Computed values

With DFT (r2SCAN), we obtain for orthorhombic Pr2 S5 Zr1 [Pnma] a shear modulus of 42.4 GPa, a Young's modulus of 109 GPa, a Poisson ratio of 0.28, a density of 5.05 g/cm³, a hydrostatic bulk modulus of 79.2 GPa and a universal anisotropy index of 0.43.

Calculations on the (100) surface of orthorhombic Ge2 Mo1 [Pnma] with DFT (r2SCAN) yield a work function of 4.85 eV.

Calculations on monoclinic double perovskite Sr2HoNbO6 with DFT (r2SCAN) yield a quadrupole coupling size (Nb) of 10.1 MHz and a highest NQR line (Nb) of 1.60 MHz.

With DFT (PBEsol), we obtain for SrCaCu2F8 [I422] a largest spin moment on one atom of 0.705 μB.

Calculations on amorphous Ge14As10S46.4Te29.6 with r2SCAN+D3 (remark: a learned potential made the glass) yield a formation energy of -0.080 eV/atom.

With DFT (r2SCAN), we obtain for orthorhombic Ba3 O4 Sn1 [Pmn21] an electron density of states mass of 1.3 m_e, an effective density of conduction states at 300 K of 3.6e+19 per cm³, a distance to the next conduction band of 0.02 eV, a hole mass of 0.93 m_e, a hole density of states mass of 1.4 m_e and an effective density of valence states at 300 K of 4.2e+19 per cm³.

Calculations on triclinic C36H26S4 [P-1] with r2SCAN+rVV10 yield a mean Bader charge (C) of -0.06 e, a mean Bader charge (H) of 0.05 e and a mean Bader charge (S) of 0.19 e.

With DFT (r2SCAN), we obtain for tetragonal B4 Ca1 Ir4 [P42/n] an interband ε2 (0.5 eV) of 15, an interband ε2 (0.75 eV) of 10, an interband ε2 (1 eV) of 17, an interband ε2 (1.25 eV) of 19, an interband ε2 (1.5 eV) of 16 and an interband ε2 (2 eV) of 15.

With r2SCAN+U, we obtain for cubic F2 Mn1 [Pa-3] a vibrational free energy (50 K) of 45 meV/atom, a vibrational free energy (100 K) of 42 meV/atom, a vibrational free energy (200 K) of 29 meV/atom, a vibrational free energy (298 K) of 7 meV/atom, a vibrational free energy (600 K) of -102 meV/atom and a vibrational free energy (1000 K) of -305 meV/atom.

Calculations on monoclinic Bi2 F1 In1 O4 [C2/m] with DFT (r2SCAN) yield an energy above hull of 51 meV/atom, a cohesive energy of 4.06 eV/atom, a density of 9.08 g/cm³ and a formation energy with spin-orbit coupling of -1.537 eV/atom.

Calculations on tetragonal Ag1 La2 Zr1 [P4/mmm] with DFT (r2SCAN) yield an electrons per atom (filled shells, La 5d) of 2.4, a band centre from the Fermi level (filled shells, La 5d) of -1.26 eV, an electrons per atom (filled shells, La 4f) of 0.1, a band centre from the Fermi level (filled shells, La 4f) of -0.88 eV, an electrons per atom (filled shells, Zr 4d) of 2.9 and a band centre from the Fermi level (filled shells, Zr 4d) of -0.80 eV.

With PET-MAD-S 1.6 (machine-learned potential), we obtain for Ba2Ta2O7 [Imma] (+1.2% shear strain between [001] and [010]) an energy relative to the unstrained cell of 0.596 meV/atom and a shear stress of 1.101 GPa.